## WBe71 (P-62m)
DFT-r2SCAN results
unit-cell volume (72 atoms): 585.4 Å³

## La2Zn3InAl4 (Amm2)
DFT-r2SCAN results
unit-cell volume (20 atoms): 415.4 Å³